First-principles data

## AlSiCN (Pca21), wavelength: 405, thickness: 400, diameter: 20, bias: 0.8, gap: HSE06, bands: semilocal
a photodiode's simulation (drift-diffusion, with HSE06's gap and AMSET on r²SCAN's bands) results
quantum efficiency at a wavelength of 405 nm: 0.00 %
efficiency-bandwidth product: 0.00 GHz